WC predicts that L10 CoPt has a volume of the unit cell of 26.07 Å³ and a number of atoms in the cell of 2. r2SCAN+rVV10 predicts that Hg₂In₄O₂SeS₄Cl₂ (P1) has a cell volume of 717.0 Å³ and a number of atoms in the cell of 30.